DFT results

We ran r²SCAN with HSE06 band edges on Bi vacancy in BiBO3 (space group P21/c) (in the growth that favours it most) and found that its formation energy with Fermi level at valence band top (charge +1) is 4.71 eV, its formation energy with Fermi level at valence band top (charge -2) is 6.37 eV and its formation energy with Fermi level at valence band top (charge -3) is 7.70 eV.